PdVS2 (palladium vanadium sulfide) in P6_3/mmc | DFT (r2SCAN) | net magnetic moment 0.00 μB per atom
Rb2Pt2Sn in Immm | DFT-PBE | volume 29.8 Å³ per atom
rock-salt SrTe in Fm-3m, +2.4% biaxial strain in the (111) plane | PET-OMat-S (machine-learned potential) | energy relative to the unstrained cell 7.236 meV/atom | mean in-plane stress, positive in tension 1.241 GPa
crystal of ZnO with lithium doping of 10^18.1 per cm³, thermally annealed at 900 °C following 1150 °C growth at anion share 0.95 under hydrogen at 10^0 bar | HSE (33% exact exchange) with charged-cell correction (remark: hydrogen from H2 or its compound with the anion, whichever gives it the lower chemical potential) | acceptor level 0.499 eV
In3W in Fm-3m | rSCAN | calculated band gap 0.00 eV
Ti2Cu2SiP in P4mm | DFT (r2SCAN) | density 5.83 g/cm³ | cohesive energy 4.90 eV/atom | states at Fermi level 0.478 per eV per atom
Sc3OsCl3 (scandium osmium chloride) in P2_1/m | DFT (r2SCAN) | net magnetic moment 0.00 μB per atom
fluorite-type HgF2, -0.8% uniaxial strain along [111] | DFT-PBEsol | lowest optical phonon at the zone centre (negative if imaginary) 189.6 cm⁻¹
Ba2YPO6 in Fm-3m | r2SCAN, of the electrons alone, at long wavelengths | birefringence 0.000 | refractive index 2.030
Tl2Te2Br in Amm2 | r2SCAN+rVV10 | formation energy -0.43 eV per atom
L10 PtZn in P4/mmm | DFT-PBE | formation energy -0.56 eV per atom
CaPd2P2 (calcium palladium phosphide) in I4/mmm | DFT (r2SCAN) | volume 16.7 Å³ per atom